## Cd2Zn3Te5 in I-4m2, no. 119, +1.2% [100]/[001] shear strain
DFT-HSE06 results
min. optical phonon freq. at Γ (imag. as negative): 33.94 cm^-1

## RbScO2 in I-42d, no. 122, at 3 GPa
DFT-PBEsol results
min. optical phonon freq. at Γ (imag. as negative): 85.69 cm^-1
average ε∞: 3.381
n∞ (orientational average): 1.839
ne − no: -0.054

## monoclinic Ga2S3 in Cc, -1.5% uniaxial strain along [010], other dimensions held
DFT-r2SCAN results
min. optical phonon freq. at Γ (imag. as negative): 73.02 cm^-1

## Pb4Cd2S3Se3 in C2/m, no. 12, uniaxially strained by +2.25% along [010], zero transverse strain
DFT-HSE06 results
min. optical phonon freq. at Γ (imag. as negative): -50.88 cm^-1

## LaRh2Si2C in I4/mmm
DFT-r2SCAN results
min. optical phonon freq. at Γ (imag. as negative): 99.06 cm^-1

## Ta2TiSi2C5 in P3m1, -4.5% biaxial strain in the (11-20) plane, other dimensions held
PET-OMAD-S (machine-learned potential) results
min. optical phonon freq. at Γ (imag. as negative): 56.24 cm^-1

## AlGaSe5 in I-4, no. 82
DFT-PBEsol results
min. optical phonon freq. at Γ (imag. as negative): 85.32 cm^-1
average ε∞: 10.78
n∞ (orientational average): 3.283
ne − no: -0.710

## YScIn2N4 in P2/m, no. 10
PET-OMAD-S (machine-learned potential) results
min. optical phonon freq. at Γ (imag. as negative): 113.8 cm^-1
mean phonon thermal conductivity κph at a temperature of 300 K: 7.207 W/mK
direction-averaged lattice contribution to the thermal conductivity at 300 K with every element isotopically pure: 7.210 W/mK

## InGa3AlAs5 in R3m, no. 160
SevenNet-l3i5 (machine-learned potential) results
min. optical phonon freq. at Γ (imag. as negative): 38.11 cm^-1

## Ba2GeO4 in I4/mmm
PBEsol+D3 results
min. optical phonon freq. at Γ (imag. as negative): 108.6 cm^-1

## MoSiC2 in R3m, no. 160
PET-MAD-S 1.6 (machine-learned potential) results
min. optical phonon freq. at Γ (imag. as negative): 175.4 cm^-1

## MgZn5O6 in P-3m1, no. 164, +0.5% axial strain in the [0001] direction
DFT-r2SCAN results
min. optical phonon freq. at Γ (imag. as negative): 67.36 cm^-1
average ε∞: 4.400
n∞ (orientational average): 2.098

## Ir3Zn in P-6m2, no. 187, constrained to the Co3Zn lattice
MACE-MPA-0 (machine-learned potential) results
min. optical phonon freq. at Γ (imag. as negative): 100.8 cm^-1

## SrCaAl in P4/nmm, no. 129, constrained to the SrCaZn lattice
PET-MAD-S 1.6 (machine-learned potential) results
min. optical phonon freq. at Γ (imag. as negative): 82.92 cm^-1

## NbVB2 in Amm2, no. 38
DFT-PBEsol results
min. optical phonon freq. at Γ (imag. as negative): 259.4 cm^-1
λep: 0.216
electronic mean free path at T = 300 K: 13.99 nm

## Rb3RhH6 in Fm-3m, no. 225, -1.6% axial strain in the [110] direction
DFT-r2SCAN results
min. optical phonon freq. at Γ (imag. as negative): 76.90 cm^-1
average ε∞: 3.224
n∞ (orientational average): 1.795

## CdHg4Se4Te in I-4m2
Stillinger-Weber (force field) results
min. optical phonon freq. at Γ (imag. as negative): 34.83 cm^-1

## CaAl2Si2O8 in P-3
PET-OMAD-S (machine-learned potential) results
min. optical phonon freq. at Γ (imag. as negative): 120.5 cm^-1
mean phonon thermal conductivity κph at a temperature of 300 K: 8.347 W/mK
lattice thermal conductivity κ⊥ (normal to c) at 300 K: 9.497 W/mK
lattice thermal conductivity parallel to c (300 K): 6.046 W/mK
direction-averaged lattice contribution to the thermal conductivity at 300 K with every element isotopically pure: 8.380 W/mK
experiment: CaAl2Si2O8 (anorthite, P-1): thermal conductivity = 1.68 W/(m K) (295 K), thermal conductivity = 1.68 W/(m K) (average over directions), thermal conductivity = 1.69 W/(m K) (293 K)

## WHfMo2S8 in P-6m2, no. 187
rVV10 results
min. optical phonon freq. at Γ (imag. as negative): 14.57 cm^-1

## HgZn4S3Te2 in Imm2, no. 44
PET-OMat-S+D3(BJ) (machine-learned potential) results
min. optical phonon freq. at Γ (imag. as negative): 10.30 cm^-1

## ZrAu5Ag2 in I4/mmm, no. 139
EAM (force field) results
min. optical phonon freq. at Γ (imag. as negative): 56.39 cm^-1

## Y2AsTe in R-3m, no. 166
PET-OMat-S (machine-learned potential) results
min. optical phonon freq. at Γ (imag. as negative): 116.0 cm^-1

## PbSe in R3m, no. 160
DFT-PBEsol results
min. optical phonon freq. at Γ (imag. as negative): 17.12 cm^-1

## ScInAl2N4 in C2/m, no. 12, biaxially strained by +1.6% in the (100) plane
DFT-PBEsol results
min. optical phonon freq. at Γ (imag. as negative): 158.6 cm^-1
mean phonon thermal conductivity κph at a temperature of 300 K: 9.581 W/mK
direction-averaged lattice contribution to the thermal conductivity at 300 K with every element isotopically pure: 9.585 W/mK

## RhCu5 in P4/mmm, no. 123
DFT-r2SCAN results
min. optical phonon freq. at Γ (imag. as negative): 89.70 cm^-1

## Al4AsSe3 in I4/mmm, no. 139
HISS results
min. optical phonon freq. at Γ (imag. as negative): 90.77 cm^-1

## AgCNS in C2/c
DFT-r2SCAN results
remark: doubtful: it relaxed to a cell whose proportions differ from the given one's by over 8%
min. optical phonon freq. at Γ (imag. as negative): 23.17 cm^-1
average ε∞: 4.404
n∞ (orientational average): 2.099

## FeIr2Rh in I-4m2, no. 119, at 4 GPa
PET-OMat-S (machine-learned potential) results
min. optical phonon freq. at Γ (imag. as negative): 140.6 cm^-1

## brownmillerite Ca2Al2O5
r²SCAN+D4 results
min. optical phonon freq. at Γ (imag. as negative): 163.7 cm^-1
average ε∞: 3.211
n∞ (orientational average): 1.792

## CsRbK2ZnAs2 in R3m, no. 160
DFT-HSE06 results
min. optical phonon freq. at Γ (imag. as negative): 29.16 cm^-1

## CaZn2SeO6 in R3, no. 146
DFT-PBEsol results
min. optical phonon freq. at Γ (imag. as negative): 98.93 cm^-1
average ε∞: 4.428
n∞ (orientational average): 2.104
ne − no: -0.043

## FrInTe2 in P6_3/mmc, no. 194
DFT (LDA) results
min. optical phonon freq. at Γ (imag. as negative): 25.71 cm^-1